* monoclinic SrZrAsPO₈ (Cm, no. 8): optB88-vdW (remark: doubtful: it includes the strain energy of another functional's geometry) mixing energy relative to SrZrP₂O₈ and SrZrAs₂O₈ in the C2/m structure 4.421 meV per atom